hexagonal MgCu<sub>2</sub> in P6/mmm, no. 191 (on the lattice of LaCu2) was studied in r²SCAN, where its bulk modulus equals 11 GPa. Measurements on unstrained MgCu2 (Fd-3m) find a bulk modulus of 88.8 GPa (single crystal, 200 K, adiabatic, from single-crystal elastic constants). hexagonal Li3P in P63/mmc was studied in LDA, where its mean electron effective mass equals 0.29 m_e. orthorhombic ordered Si<sub>0.5</sub>Ge<sub>0.5</sub> in Pmma, no. 51 (-1.5% biaxial strain in the (001) plane) was studied in PBE, where its energy relative to the unstrained cell equals 4.644 meV/atom and its mean in-plane stress, positive in tension equals -2.265 GPa. defect chalcopyrite CdIn2Se4 in I-4 was studied in PBEsol, where its elastic constant C33 equals 43.06 GPa, its elastic constant C44 equals 22.82 GPa, its Poisson's ratio (Hill average) equals 0.274, its longitudinal speed of sound in a polycrystal equals 2.999 km/s, its transverse speed of sound in a polycrystal equals 1.672 km/s and its elastic Debye temperature equals 182.1 K.